r2SCAN + spin-orbit coupling run on AsGa3S3 in Cm, holes finished: Seebeck coefficient at 600 K and a carrier concentration of 1e+18 cm⁻³ = 636 μV K⁻¹, Seebeck coefficient at 600 K and a carrier concentration of 1e+19 cm⁻³ = 438 μV K⁻¹, Seebeck coefficient at 600 K and a carrier concentration of 1e+20 cm⁻³ = 242 μV K⁻¹, Seebeck coefficient at 600 K and a carrier concentration of 1e+21 cm⁻³ = 64 μV K⁻¹
r²SCAN run on ordered CuGaSe1.5S0.5 in C2, at 600 K finished: heat-carrier mean free path (median) = 75 nm, thermal-conductivity-weighted median phonon group velocity = 2.5 km/s, median phonon lifetime (heat-carrying modes) = 25 ps
r2SCAN+U run on Ba2LaMoO6 in P2_1/c finished: Ba-projected mean phonon frequency = 89 cm-1, La-projected mean phonon frequency = 146 cm-1, Mo-projected mean phonon frequency = 247 cm-1, O-projected mean phonon frequency = 337 cm-1
G0W0 from r2SCAN run on Ag2HgI2 in C2/m finished: one-shot GW band gap = 1.72 eV
r²SCAN run on NbRuTa2 in P4/mmm finished: tantalum 5d density of states at the Fermi energy per eV per tantalum atom = 0.29, niobium 4d density of states at the Fermi energy per eV per niobium atom = 0.47, ruthenium 4d density of states at the Fermi energy per eV per ruthenium atom = 0.33
r²SCAN run on YCu2Ga5 in Immm (remark: metallic, and in good metals electrons carry most of the heat) finished: B/G ratio = 2.07, longitudinal speed of sound = 4.69 km/s, shear-wave speed c_s = 2.54 km/s, v_m = 2.84 km/s, characteristic Debye temperature Θ = 331 K, minimum lattice thermal conductivity κ_min = 0.84 W/(m K)
r²SCAN run on CEu2O7V in P-1, 151Eu Mössbauer spectrum finished: average isomer shift relative to EuF3 = -6.4 mm/s
r2SCAN+rVV10 with HSE06 band edges run on ZnIn2TeSe3 in P1, N on Se's site, site 1a at 0.39 0.92 0.26 (remark: further charges may be stable) finished: emission bandwidth at 300 K for electron capture by a center of charge 0 = 0.33 eV